## Bi(N3)3 in P-1
DFT-r2SCAN results
unit cell volume (Z = 2): 283.0 Å³

## tetragonal Y4Lu2Li2N7 in I4/mmm, No. 139
DFT-r2SCAN results
unit cell volume (60 atoms): 792.6 Å³

## trigonal Mo2TiS3Se3 in P3m1, No. 156
PBE+D3(BJ) results
unit cell volume (Z = 1): 167.6 Å³

## tetragonal Sc4CSe3 in I4/mmm, No. 139
DFT-r2SCAN results
unit cell volume (16 atoms): 300.6 Å³

## L12 AuCu3 in Pm-3m
DFT-HSE06 results
unit cell volume (Z = 1): 53.68 Å³

## orthorhombic TiMoWSi3 in Amm2, No. 38
DFT-PBEsol results
unit cell volume (Z = 2): 169.0 Å³

## orthorhombic Zn6Cu3Ta2Hf in Cmm2, No. 35
PET-OMat-S (machine-learned potential) results
unit cell volume: 360.6 Å³
number of atoms in the cell: 24

## monoclinic MoCaKS3 in C2/m, No. 12
DFT-r2SCAN results
unit cell volume: 652.1 Å³
number of formula units Z: 4